Computed values

Compound; Space group; Case; Method; Thermopower S with 1e+18 carriers/cm³ at 900 K [uV/K]; Thermopower S with 1e+19 carriers/cm³ at 900 K [uV/K]; Thermopower S with 1e+20 carriers/cm³ at 900 K [uV/K]; Thermopower S with 1e+21 carriers/cm³ at 900 K [uV/K]
NaErS2; R-3m, No. 166; holes; r2SCAN + spin-orbit coupling; 751; 553; 359; 182
SrAl2Se4; Cccm, No. 66; conduction electrons; r2SCAN + spin-orbit coupling; -681; -484; -292; -124
KLaO2; R-3m; holes; HSE06 + spin-orbit coupling; 874; 676; 477; 282
Cs2NaYCl6; Fm-3m; holes; r2SCAN + spin-orbit coupling; 830; 631; 433; 235